Computed values

* monoclinic ruthenium cobalt nickel silicide Ru$_2$CoNiSi$_8$ (Cm): DFT (PBEsol) volume of the unit cell (24 atoms) 324.0 Å³, volume per atom 13.50 Å³
* monoclinic Ge1 Sc4 Te4 (C2/m): r2SCAN meta-GGA unit cell volume (18 atoms) 486.2 Å³
* trigonal Ba1 Ge2 S5 (P31m): r²SCAN+rVV10 unit-cell volume (Z = 1) 193.0 Å³
* Zn2Cd2SeS3 (P1): r2SCAN meta-GGA unit cell volume (8 atoms) 178.8 Å³
* tetragonal magnesium zinc telluride MgZnTe$_2$ (P$\bar{4}$m2): DFT-LDA conventional cell volume 121.8 Å³, number of formula units Z 1
* rhombohedral scandium gallium titanium oxide Sc$_2$GaTiO$_6$ (R$\bar{3}$): r²SCAN+U cell volume V (hexagonal axes) 765.0 Å³, number of formula units Z 6, volume per atom 12.75 Å³
* tetragonal MgScTi$_4$Co$_6$ intermetallic (I4/mmm): r2SCAN meta-GGA unit-cell volume 329.2 Å³, number of formula units Z 2
* Li3AgAu2Te3 (C2/m): r2SCAN meta-GGA conventional cell volume 937.1 Å³, number of atoms in the cell 36
* orthorhombic Mn$_5$Ru intermetallic (Amm2): SevenNet-0 (machine-learned potential) unit cell volume (12 atoms) 135.2 Å³, volume per atom 11.27 Å³
* AgTi2As3 (P-4m2): DFT-LDA volume of the unit cell 98.19 Å³, number of formula units Z 1, volume per atom 16.37 Å³
* Hg2SnGeAsP3 (P1): DFT (PBEsol) unit cell volume 194.5 Å³, number of formula units Z 1, volume per atom 24.32 Å³
* tetragonal B2 N1 P1 (I$\bar{4}$2d): r2SCAN meta-GGA cell volume V 137.6 Å³, number of atoms in the cell 16
* triclinic thallium niobium sulfide Tl$_4$Nb$_2$S$_{11}$ (P$\bar{1}$): DFT (PBE) cell volume V 965.6 Å³, number of atoms in the cell 34
* trigonal Ca3 S1 Te2 (P$\bar{3}$m1): PET-OMat-S (machine-learned potential) conventional cell volume 176.3 Å³, number of atoms in the cell 6, volume per atom 29.38 Å³
* rhombohedral digadolinium carbide (R$\bar{3}$m): optB86b-vdW unit cell volume (hexagonal axes) 207.6 Å³, number of atoms in the cell 9, volume per atom 23.07 Å³
* MgTiAgTl (F-43m): DFT (PBE) cell volume (Z = 4) 314.8 Å³
* trigonal titanium dioxide (P3$_2$21): Buckingham (force field) volume of the unit cell 192.6 Å³, number of atoms in the cell 9
* orthorhombic Al1 B7 N8 (Cmm2): GFN1-xTB (tight binding) cell volume 326.8 Å³, number of atoms in the cell 32, volume per atom 10.21 Å³
* L10 ZnPt: r2SCAN meta-GGA unit cell volume (2 atoms) 28.29 Å³
* orthorhombic lanthanum indium bromide LaIn$_2$Br$_5$ (Pnma): r2SCAN meta-GGA unit-cell volume 1060 Å³, number of formula units Z 4, volume per atom 33.11 Å³
* Cs4Sn2Br3Cl9 (P4mm): r2SCAN meta-GGA unit-cell volume (18 atoms) 598.7 Å³
* orthorhombic Au2 Ge1 O4 Pb1 (I222): DFT (PBEsol) unit cell volume 257.5 Å³, number of atoms in the cell 16
* cubic TaRuCoZn intermetallic (F$\bar{4}$3m): r2SCAN meta-GGA cell volume V 217.1 Å³, number of formula units Z 4
* bcc sodium: rVV10 cell volume V (2 atoms) 70.44 Å³